First-principles data

Q: What does r²SCAN give for monoclinic Cu2S3Si (#9) (under uniaxial strain of +3.6% in the [001] direction, other dimensions fixed)?
A: The mean distance to the nearest neighbour is 2.193 Å, the shortest distance from S to its first shell of neighbours is 2.107 Å and the longest distance from S to its first shell of neighbours is 2.362 Å.

Task: estimate the GGA-PBEsol result for the (11-20) facet of CuOSZn (#156) (slab thickness = 6.6 Å).
Answer: mean distance to the nearest neighbour 1.975 Å, distance between the film's outermost nuclei 5.746 Å and shortest distance between two atoms 1.841 Å

Task: estimate the r²SCAN result for Cl6NaRbTe (#149) (cell parameters taken from RbNaTeBr6).
Answer: mean distance to the nearest neighbour 2.726 Å and mean distance from the Cl site to its 2 nearest neighbours 2.759 Å

Q: What does HSE give for the (100) surface of CdHgS2 (Pna21) (3.6 Å film)?
A: The mean distance to the nearest neighbour is 2.456 Å, the distance between the film's outermost nuclei is 1.720 Å and the shortest distance between two atoms is 2.456 Å.

Q: What does r²SCAN give for the (110) facet of Ti-Co-Ga compound Ti2CoGa (#123) (slab thickness = 3.9 Å)?
A: The mean distance to the nearest neighbour is 2.454 Å, the distance between the film's outermost nuclei is 2.169 Å and the shortest distance between two atoms is 2.385 Å.

Q: What does r2SCAN+D3(BJ) give for calcium lead bromide (Ca2PbBr6) (#12) (ε_biax = +2.4% in the (001) plane, all other strains zero)?
A: The mean distance to the nearest neighbour is 2.933 Å, the shortest distance from Br to its first shell of neighbours is 2.915 Å and the longest distance from Br to its first shell of neighbours is 3.056 Å.

Q: What does r²SCAN give for the (010) facet of Ta-Pd compound TaPd2 (#71) (slab thickness = 3.8 Å)?
A: The mean distance to the nearest neighbour is 2.605 Å, the distance between the film's outermost nuclei is 2.628 Å and the shortest distance between two atoms is 2.605 Å.

Q: What does r²SCAN give for ordered Mg0.6Hg0.4S (#119) (cell parameters taken from Mg3Hg2Se5)?
A: The mean distance to the nearest neighbour is 2.603 Å and the mean distance from the S site to its 4 nearest neighbours is 2.616 Å.

Task: estimate the GGA-PBEsol result for the (100) facet of strontium iron cobalt silicide (SrFeCoSi2) (#119) (slab thickness = 7.9 Å).
Answer: mean distance to the nearest neighbour 2.370 Å, distance between the film's outermost nuclei 6.270 Å and shortest distance between two atoms 2.164 Å

Task: estimate the r²SCAN result for the (110) facet of hafnium zirconium nitride (HfZr4N) (#2) (slab thickness = 7.4 Å).
Answer: mean distance to the nearest neighbour 2.347 Å, distance between the film's outermost nuclei 6.483 Å and shortest distance between two atoms 2.144 Å

Task: estimate the r²SCAN result for the (100) facet of Ti-Ta-Cu compound TiTaCu (#129) (slab thickness = 8.0 Å).
Answer: mean distance to the nearest neighbour 2.608 Å, distance between the film's outermost nuclei 6.169 Å and shortest distance between two atoms 2.493 Å

Q: What does HSE give for Cu2GeSSe2 (#36) (+3.38% [100]/[010] shear strain)?
A: The mean distance to the nearest neighbour is 2.313 Å, the shortest distance from Cu to its first shell of neighbours is 2.305 Å and the longest distance from Cu to its first shell of neighbours is 2.472 Å.

Q: What does r²SCAN give for the (110) facet of Ta-W-Cr compound Ta3W4Cr (#123) (slab thickness = 8.9 Å)?
A: The mean distance to the nearest neighbour is 2.653 Å, the distance between the film's outermost nuclei is 6.783 Å and the shortest distance between two atoms is 2.462 Å.

Q: What does r²SCAN give for the (010) facet of Zr-Ti-Ir-In compound Zr2TiIr2In3 (#38) (slab thickness = 6.4 Å)?
A: The mean distance to the nearest neighbour is 2.654 Å, the distance between the film's outermost nuclei is 4.933 Å and the shortest distance between two atoms is 2.515 Å.

Task: estimate the r²SCAN result for the V-Cu-Au compound V10CuAu (#12) (+3% [010]/[100] shear strain).
Answer: mean distance to the nearest neighbour 2.484 Å, shortest distance from Au to its first shell of neighbours 2.616 Å and longest distance from Au to its first shell of neighbours 3.032 Å

Q: What does r²SCAN give for the (11-20) facet of magnesium scandium sulfide (MgScS2) (#166) (slab thickness = 5.4 Å)?
A: The mean distance to the nearest neighbour is 2.545 Å, the distance between the film's outermost nuclei is 3.684 Å and the shortest distance between two atoms is 2.480 Å.